According to r²SCAN+rVV10, amorphous Si81Al12B7 oxide (remark: a learned potential made the glass; the cells have voids) has a glass-limit thermal conductivity at 300 K from Cahill's formula of 1.0 W/(m K), a high-temperature k_min from the Cahill model of 1.1 W/(m K), a compressional wave velocity of 5.62 km/s and a shear-wave velocity VS of 3.41 km/s.
According to r²SCAN+rVV10, amorphous Al73La16Ti11 oxide (remark: a learned potential made the glass) has a glass-limit thermal conductivity at 300 K from Cahill's formula of 1.2 W/(m K), a high-temperature k_min from the Cahill model of 1.5 W/(m K), a compressional wave velocity of 6.62 km/s and a shear-wave velocity VS of 3.61 km/s.
At the r²SCAN+rVV10 level, a-Al27.9Sc10.2Si6.2O27.8N27.8 (remark: a learned potential made the glass) shows a glass-limit thermal conductivity at 300 K from Cahill's formula of 1.4 W/(m K), a high-temperature k_min from the Cahill model of 1.9 W/(m K), a compressional wave velocity of 8.44 km/s and a shear-wave velocity VS of 4.69 km/s.
At the r²SCAN+rVV10 level, amorphous La-doped TiO2 (18 cation % La) (remark: a learned potential made the glass) shows a glass-limit thermal conductivity at 300 K from Cahill's formula of 1.1 W/(m K), a high-temperature k_min from the Cahill model of 1.3 W/(m K), a compressional wave velocity of 6.19 km/s and a shear-wave velocity VS of 3.18 km/s.
At the r²SCAN+rVV10 level, amorphous germanium-antimony-tellurium-selenium (13 at.% Ge, 25 at.% Sb, 25 at.% Te and 37 at.% Se) (remark: a learned potential made the glass; its conductivities tend to be high) shows a glass-limit thermal conductivity at 300 K from Cahill's formula of 0.24 W/(m K), a high-temperature k_min from the Cahill model of 0.25 W/(m K), a compressional wave velocity of 2.19 km/s and a shear-wave velocity VS of 1.16 km/s.
According to r²SCAN+rVV10, a-ITZO (Zn:In:Sn = 55:37:8) (remark: a learned potential made the glass) has a glass-limit thermal conductivity at 300 K from Cahill's formula of 0.92 W/(m K), a high-temperature k_min from the Cahill model of 1.0 W/(m K), a compressional wave velocity of 5.14 km/s and a shear-wave velocity VS of 2.50 km/s.
According to r²SCAN+rVV10, a-La23.3Hf16.9O41.9N17.9 (remark: a learned potential made the glass) has a glass-limit thermal conductivity at 300 K from Cahill's formula of 0.73 W/(m K), a high-temperature k_min from the Cahill model of 0.78 W/(m K), a compressional wave velocity of 4.44 km/s and a shear-wave velocity VS of 2.25 km/s.
According to r²SCAN+rVV10, a-Al-Hf-O (cation ratio Al:Hf = 50:50) (remark: a learned potential made the glass) has a glass-limit thermal conductivity at 300 K from Cahill's formula of 1.1 W/(m K), a high-temperature k_min from the Cahill model of 1.3 W/(m K), a compressional wave velocity of 5.72 km/s and a shear-wave velocity VS of 3.04 km/s.
According to r²SCAN+rVV10, amorphous Nb35Ti35Ta30 oxide (remark: a learned potential made the glass) has a glass-limit thermal conductivity at 300 K from Cahill's formula of 0.89 W/(m K), a high-temperature k_min from the Cahill model of 0.98 W/(m K), a compressional wave velocity of 4.74 km/s and a shear-wave velocity VS of 2.59 km/s.
At the r²SCAN+rVV10 level, amorphous germanium-selenium-sulfur (11 at.% Ge, 81 at.% Se and 8 at.% S) (remark: a learned potential made the glass; its conductivities tend to be high) shows a glass-limit thermal conductivity at 300 K from Cahill's formula of 0.23 W/(m K), a high-temperature k_min from the Cahill model of 0.23 W/(m K), a compressional wave velocity of 1.98 km/s and a shear-wave velocity VS of 1.06 km/s.
According to r²SCAN+rVV10, a-La22.9Zr15.3O55.6N6.2 (remark: a learned potential made the glass) has a glass-limit thermal conductivity at 300 K from Cahill's formula of 0.80 W/(m K), a high-temperature k_min from the Cahill model of 0.88 W/(m K), a compressional wave velocity of 4.85 km/s and a shear-wave velocity VS of 2.47 km/s.
According to r²SCAN+rVV10, amorphous Mg-doped SiO2 (24 cation % Mg) (remark: a learned potential made the glass) has a glass-limit thermal conductivity at 300 K from Cahill's formula of 1.1 W/(m K), a high-temperature k_min from the Cahill model of 1.3 W/(m K), a compressional wave velocity of 6.12 km/s and a shear-wave velocity VS of 3.53 km/s.